First-principles data

r2SCAN+rVV10 predicts that Au<sub>3</sub>Sb<sub>2</sub>F<sub>18</sub> in #14 has a net magnetic moment of the monolayer of 0.00 μB per formula unit, a monolayer thickness between outermost atomic centers of 8.50 Å, an interlayer d-spacing of the bulk of 7.84 Å and a closest interlayer contact distance of 2.76 Å.